Computed values

Within r²SCAN, AcBiO2Se (space group Cm) is found to have a highest electromechanical coupling k² of a plate in the thickness-longitudinal mode of 29.0 %, a maximum longitudinal piezoelectric constant e_33 of 3.20 C m⁻² and a piezoelectric d coefficient for hydrostatic loading of 82.5 pC/N.